[GGA-PBEsol] Ni₃La₂ (Cmce, no. 64), (110)-oriented surface, slab thickness = 4.4 Å: work function = 2.6 eV
[r²SCAN+rVV10] XeF₃ (P2₁/c, no. 14): electron mass (at 20° from the normal to the ab plane) = 1.7 m_e, electron mass (at 20° from a) = 2.4 m_e, electron mass (along b) = 3.7 m_e
[r²SCAN with HSE06 band edges] yttrium aluminium monoclinic (Al₂Y₄O₉), F replacing O, Wyckoff 4e, x = 0.19, y = 0.0, z = 0.61 (remark: further charges may be stable): unpaired electrons (charge +1) = 0.00, unpaired electrons (charge 0) = 1
[r²SCAN+SOC] Cs₂Te₃ (Cmc2₁, no. 36) (remark: The undoped crystal's own electrons and holes change the coefficient by 10 μV/K or more up to 10¹⁸ per cm³ at 600 K and up to 10¹⁹ at 900 K, and the second set's often at heavier doping and lower temperature too. Those values, of which some even have their sign reversed, hang on the gap, and on giving electrons and holes the same relaxation time. r2SCAN usually makes a gap too narrow. HSE06 gives these bands a gap of 1.08 eV): undoped conductivity over relaxation time (600 K) = 0.011 ×10¹⁸ per Ω m s, undoped conductivity over relaxation time (900 K) = 0.20 ×10¹⁸ per Ω m s
[GGA-PBEsol] TiHfSb (P4/nmm, no. 129): lowest optical phonon at the zone centre (negative if imaginary) = 54.32 cm⁻¹, resistivity from phonons at 300 K (in the basal plane) = 17.13 μΩ cm, resistivity from phonons at 300 K (along c) = 56.16 μΩ cm, electron-phonon coupling constant λ = 0.258, electrons' mean free path at 300 K = 8.224 nm
[SevenNet-0 (machine-learned potential)] PbSnSSe (R3m), -1% biaxial strain in the (0001) plane: energy relative to the unstrained cell = 0.719 meV/atom, mean in-plane stress, positive in tension = -0.415 GPa
[the study of a defect (r²SCAN, along one configuration coordinate)] X2-Y₂SiO₅, Al replacing Si: width of the defect's emission band at half its height, at 300 K = 0.71 eV, defect's Huang-Rhys factor = 20.8
[r²SCAN] BaCuO2 (Cmcm), at 300 K: median speed (heat carriers along the best direction) = 3.0 km/s, median lifetime (heat carriers along the best direction) = 1.5 ps
[GGA-PBEsol] CsAlCl4 (Pnma), neutral Cl vacancy (site 1 of 3), 24-atom cell: net spin moment of the cell = 1 μB, largest spin moment on one atom = 0.219 μB
[r²SCAN] SrMoO3(SeO3) (P-1): shear modulus = 29.5 GPa, Young's modulus = 75.3 GPa, Poisson ratio = 0.28, density = 4.59 g/cm³, hydrostatic bulk modulus = 51.7 GPa, universal anisotropy index = 1.2
[r²SCAN shifted to the HSE06 gap] Mn₂Na₂Se₃ (C2/c, no. 15): onset of direct absorption at 1 per μm = 3.09 eV, calculated onset above band gap = 0.10 eV, onset of direct absorption at 10 per μm = 3.42 eV, direct absorption at 589 nm = 0.00 per μm, efficiency of an ideal solar cell 0.5 μm thick by direct absorption = 3.5 %
[r²SCAN+rVV10 and r²SCAN] Sn₂ZnSe₄ (C2, no. 5): elastic constant (C46) = -0.2 GPa
[r²SCAN] InPtMg₂ (P4/mmm, no. 123): unscreened plasma energy of free electrons = 7.23 eV, least unscreened plasma energy over polarisations = 7.03 eV, lowest plasmon = 11.85 eV, plasmonic quality −ε1/ε2 at 633 nm = 1.5, sunlight absorbed by an opaque piece = 21 %, daylight through a 10 nm film = 26 %
[r²SCAN+rVV10] BiAgSrSe₃ (P2₁/m, no. 11), (101̄)-oriented surface, outermost layer Sr, subsurface Se: surface energy = 0.6 J/m²
[r²SCAN] GaNi₃Ca₃ (Cmcm, no. 63): volume = 20 Å³ per atom
[LDA] TlLiNa₂I₄ (Cmmm, no. 65): lowest optical phonon at the zone centre (negative if imaginary) = 32.78 cm⁻¹, mean electronic relative permittivity = 4.684, long-wavelength refractive index (mean over directions) = 2.164
[r²SCAN] Ti8C5 (R-3m), C 1s core level, reference: graphite, in space group 194: binding energy from the Fermi level = 281.59 eV, binding energy shift = -2.81 eV, initial state part of the shift = -1.59 eV, screening part of the shift = -1.22 eV
[r²SCAN] In₄Zn₃Ba₂Ge (P4̄m2, no. 115): field gradient Vzz (Ba) = -3.67 ×10²¹ V/m², field gradient's asymmetry (Ba) = 0.55, quadrupole coupling size (Ba) = 21.0 MHz, highest NQR line (Ba) = 11.0 MHz, field gradient Vzz (Ge) = -7.68 ×10²¹ V/m², field gradient's asymmetry (Ge) = 0.00
[r²SCAN] Pd3Au2In2 (C2/m): colour CIELAB (L*) = 78, colour CIELAB (a*) = 5, colour CIELAB (b*) = 6, colour CIELAB (C*) = 7
[r²SCAN] SnAlF₅ (P2₁/c, no. 14): bulk modulus = 28 GPa
[N12] In2Ga3P4Sb (Cm): formation energy = -0.2 eV per atom
[r²SCAN] AuIrNb₂ (P4/mmm, no. 123) (remark: metallic, and in good metals electrons carry most of the heat): bulk over shear modulus = 2.36, longitudinal sound speed = 4.92 km/s, transverse sound speed = 2.56 km/s, mean sound speed = 2.87 km/s, Debye temperature = 335 K, minimum lattice thermal conductivity = 0.86 W/(m K)
[r²SCAN+rVV10] Rb3CuTe2 (R-3c): field gradient Vzz (Rb) = 3.07 ×10²¹ V/m², field gradient's asymmetry (Rb) = 0.51, quadrupole coupling size (Rb) = 9.91 MHz, highest NQR line (Rb) = 5.16 MHz, field gradient Vzz (Cu) = -8.64 ×10²¹ V/m², field gradient's asymmetry (Cu) = 0.00
[r²SCAN+rVV10] CdCu₁₅La₁₆Sb₃₂ (I4̄2m, no. 121), treated as non-magnetic: volume = 25 Å³ per atom